Simulation summary

Compound, Space group, Case, Theory, low-frequency dielectric constant
NiTiF6, R-3, -, r2SCAN+U and HSE06, 6.5
tetragonal Au2 Ba1 O2, "I4₁/amd, No. 141", -, r2SCAN meta-GGA, 18.8
BaGaF5, P212121, -, r2SCAN meta-GGA, 9.0
Cs3Mg2Cl7, I4/mmm, -, r2SCAN+rVV10, 6.4
orthorhombic Ca2 Cl5 Rb1, "Immm, No. 71", pressure: 6 GPa, r2SCAN+D3(BJ), 5.9
Ca3PCl3, Cmmm, -, r2SCAN meta-GGA, 9.3
monoclinic Bi1 Cd1 I1 Se2, "C2/m, No. 12", -, r2SCAN and r2SCAN+rVV10, 34.9
Cd2SiTe4, I-42m, -, r2SCAN meta-GGA, 10.4